{"formula": "MgSnCu3Ag", "sg": "R3m, no. 160", "xc": "WC", "electronic DOS in a window of about ±0.2 eV centered on the Fermi energy [states/eV per atom]": 0.155}
{"formula": "Ag5Al2", "sg": "Immm, no. 71", "xc": "r2SCAN", "average Bader charge of Ag [e]": -0.33, "average Bader charge of Al [e]": 0.82}
{"formula": "NaEuTl2", "sg": "Fm-3m", "xc": "r2SCAN", "5d orbital population per Eu atom (occupied states)": 1.8, "mean energy of the filled europium 5d states measured from the Fermi level [eV]": -2.52, "4f orbital population per Eu atom (occupied states)": 6.8, "mean energy of the filled europium 4f states measured from the Fermi level [eV]": -0.39, "6s orbital population per Tl atom (occupied states)": 1.4, "mean energy of the filled thallium 6s states measured from the Fermi level [eV]": -6.42}
{"formula": "RbZnBP2O8", "sg": "P-1, no. 2", "case": "holes in the valence band", "xc": "HSE06 + spin-orbit coupling", "remark": "The holes are so heavy that they may hop rather than move in bands, which the calculation assumes", "(S²σ/τ)_max at T = 300 K [×10¹⁰ W/(m K² s)]": 4.3, "(S²σ/τ)_max at T = 600 K [×10¹⁰ W/(m K² s)]": 6.2, "(S²σ/τ)_max at T = 900 K [×10¹⁰ W/(m K² s)]": 7.0}